Computed values

Within DFT (PBEsol), Y3LuW4N12 [C2] is found to have a unit-cell volume of 578.2 Å³ and a number of atoms in the cell of 40.
Ba2CoN2 [C2/m, #12] was studied in MACE-MPA-0 (machine-learned potential), where its unit-cell volume equals 432.8 Å³ and its number of formula units Z equals 4.
Ba2FeIrO6 [R-3m, #166] was studied in DFT (r2SCAN), where its unit-cell volume (hexagonal axes) equals 809.4 Å³, its number of atoms in the cell equals 60 and its volume per atom equals 13.49 Å³.
Within GFN1-xTB (tight binding), In5P4As [I-4] is found to have a unit-cell volume (20 atoms) of 537.1 Å³ and a volume per atom of 26.86 Å³.
Within DFT (r2SCAN), SrAg2SiS4 [I222, #23] is found to have a unit-cell volume of 351.8 Å³ and a number of atoms in the cell of 16.
Within MACE-MPA-0+D3(BJ) (machine-learned potential), Mo2S2SeTe [C2/m, #12] is found to have a unit-cell volume (24 atoms) of 486.5 Å³.
Within r2SCANh, Zn8TiSn15O40 [Cm, #8] is found to have a unit-cell volume (128 atoms) of 1642 Å³.
Within DFT (PBEsol), Cd5STe4 [R3m, #160] is found to have a unit-cell volume (hexagonal axes) of 966.7 Å³ and a number of formula units Z of 3.
SrCuSeF [P4/nmm] was studied in DFT (r2SCAN), where its unit-cell volume equals 145.1 Å³ and its number of formula units Z equals 2.
Within MACE-MPA-0 (machine-learned potential), ZnVO3 [Cmcm, #63] is found to have a unit-cell volume (20 atoms) of 293.8 Å³.
Within DFT (PBEsol), Mo2Ge3 [I4/mmm, #139] is found to have a unit-cell volume of 148.7 Å³ and a number of atoms in the cell of 10.
Within PET-OMAD-S+D3(BJ) (machine-learned potential), Cd6S5Se [P-4m2, #115] is found to have a unit-cell volume of 294.5 Å³, a number of atoms in the cell of 12 and a volume per atom of 24.54 Å³.